First-principles data

At the r²SCAN level, hexagonal V2Ca3O3S4 (P63, No. 173) (remark: without LO-TO splitting) shows an ω_max(Γ) of 843 cm⁻¹.